DFT results

1. La₂PtAu (R3m): hybrid DFT (HSE06) cell volume (hexagonal axes) 348.4 Å³, number of atoms in the cell 12
2. VNi₅ (P4/mmm): hybrid DFT (HSE06) (remark: doubtful) cell volume (Z = 1) 67.37 Å³, volume per atom 11.23 Å³